Simulation summary

MnNiZn (space group Cmcm) by r2SCAN => unit-cell volume (Z = 4) 149.5 Å³
CoNi (space group P6$_{3}$/mmc, #194) by MACE-MPA-0 (machine-learned potential) => cell volume (Z = 2) 43.88 Å³
CuAu-ordered CuInSe$_{2}$ by WC => volume of the unit cell (Z = 1) 96.61 Å³, volume per atom 24.15 Å³
Ba$_{2}$Ta$_{6}$O$_{15}$(TeO$_{3}$)$_{2}$ (space group C2/m, #12) by r2SCAN => conventional cell volume 910.8 Å³, number of atoms in the cell 62
Y3AuAg2 (space group P-3m1) by PBEsol => conventional cell volume 136.5 Å³, number of formula units Z 1
RaBi$_{2}$O$_{6}$ (space group C2/m, #12) by PBEsol => conventional cell volume 323.9 Å³, number of atoms in the cell 18
CuCrTiS$_{4}$ (space group P4$_{1}$22, #91) by r2SCAN+rVV10 => volume of the conventional unit cell 485.0 Å³, number of formula units Z 4
Co$_{2}$Ni (space group Cm, #8) by EAM (force field) => unit-cell volume 137.6 Å³, number of formula units Z 4
Ba$_{2}$BiSb$_{2}$ (space group Immm, #71) by HSE06 => unit cell volume (10 atoms) 368.5 Å³, volume per atom 36.85 Å³
body-centered cubic W by PET-MAD-S 1.6 (machine-learned potential) => conventional cell volume (2 atoms) 31.87 Å³, volume per atom 15.94 Å³
ScAgC$_{6}$Te$_{2}$ (space group P2$_{1}$/m, #11) by r2SCAN+rVV10 => conventional cell volume 334.0 Å³, number of atoms in the cell 20
GeBi$_{2}$Te$_{4}$ (space group I$\bar{4}$m2, #119) by SevenNet-l3i5 (machine-learned potential) => volume of the conventional unit cell (14 atoms) 478.2 Å³
LiAgF$_{2}$ (space group P4/mmm, #123) by PBEsol => volume of the unit cell (4 atoms) 51.57 Å³, volume per atom 12.89 Å³
Y$_{2}$ThSiON$_{4}$ (space group Fmm2, #42) by r2SCAN => unit cell volume 907.9 Å³, number of formula units Z 8
Cu$_{4}$Mg$_{4}$NiO$_{9}$ (space group C2/m, #12) by HSE06 => unit cell volume (36 atoms) 347.0 Å³
Ni$_{3}$Te$_{4}$ (space group R$\bar{3}$m, #166) by MACE-MPA-0 (machine-learned potential) => conventional cell volume (hexagonal axes, Z = 3) 443.8 Å³, volume per atom 21.14 Å³
MgSn$_{3}$N (space group Pm$\bar{3}$m, #221) by TPSS => volume of the conventional unit cell (Z = 1) 109.8 Å³
La4RuCuAu2 (space group Pmm2) by PET-OMAD-S (machine-learned potential) => unit cell volume (Z = 1) 201.0 Å³, volume per atom 25.12 Å³
Cu2GeSSe2 (space group Cmc21) by r2SCAN => volume of the conventional unit cell 489.6 Å³, number of atoms in the cell 24
Fe$_{7}$Mn$_{3}$PdNi$_{3}$ (space group P4mm, #99) by PBEsol (remark: doubtful) => conventional cell volume (Z = 1) 153.1 Å³
pyrochlore Ho$_{2}$Ti$_{2}$O$_{7}$ by r2SCAN => unit cell volume (88 atoms) 1016 Å³
Hf4ZrSc3Al12 (space group P1) by PET-OMat-S (machine-learned potential) => cell volume (20 atoms) 374.0 Å³
Zr$_{4}$CN$_{3}$ (space group Pm$\bar{3}$m, #221) by PBE => volume of the unit cell 98.89 Å³, number of atoms in the cell 8
Y$_{2}$Zr$_{4}$Ga$_{3}$N$_{3}$ (space group C2/c, #15) by r2SCAN => cell volume 815.5 Å³, number of atoms in the cell 48
NaHf8Cu4Si8As4Te2Se2Cl (space group I4/mmm) by r2SCAN+rVV10 => unit cell volume (60 atoms) 1079 Å³, volume per atom 17.99 Å³
Mg$_{2}$Hg$_{2}$SeS$_{3}$ (space group Pm, #6) by r2SCAN => unit-cell volume (8 atoms) 201.0 Å³
cubic perovskite PbTiO$_{3}$ by LDA => volume of the unit cell 59.24 Å³, number of atoms in the cell 5
SrSiS$_{3}$ (space group P2$_{1}$2$_{1}$2$_{1}$, #19) by r2SCAN+rVV10 => unit-cell volume (20 atoms) 471.8 Å³, volume per atom 23.59 Å³
CoAg2Cu5 (space group P3m1) by WC => unit cell volume 102.5 Å³, number of atoms in the cell 8, volume per atom 12.81 Å³
Sr$_{2}$YLaIr (space group P4/mmm, #123) by PET-MAD-S 1.6 (machine-learned potential) => unit cell volume 192.8 Å³, number of atoms in the cell 5
RbKCl$_{2}$F$_{2}$ (space group I4mm, #107) by r2SCAN+rVV10 => volume of the unit cell 271.7 Å³, number of formula units Z 2, volume per atom 22.64 Å³
LaGa$_{3}$O$_{6}$ (space group Pna2$_{1}$, #33) by r2SCAN => unit cell volume 545.2 Å³, number of atoms in the cell 40, volume per atom 13.63 Å³